{"compound": "NaCdC2O6", "space_group": "C2/c, monoclinic", "method": "HSE06", "theoretical E_g (one spin channel) [eV]": 5.87}
{"compound": "Sr2AlO4", "space_group": "I4/mmm", "method": "HSE06", "theoretical E_g (one spin channel) [eV]": 6.24}